Computed values

DFT-r2SCAN predicts that HfZrTiNiPd3As4 in Pm has an energy above hull of 19 meV/atom, a cohesive energy of 4.94 eV/atom, a states at Fermi level of 0.10 per eV per atom, an unenhanced Sommerfeld coefficient of 2.5 mJ/(mol K²), a density of 8.81 g/cm³ and a formation energy with spin-orbit coupling of -0.828 eV/atom.
DFT-r2SCAN predicts that AlCu2CaS4 in I-42m, tetragonal has an energy above hull of 89 meV/atom, a cohesive energy of 4.25 eV/atom, a states at Fermi level of 0.33 per eV per atom, an unenhanced Sommerfeld coefficient of 6.16 mJ/(mol K²) and a density of 3.56 g/cm³.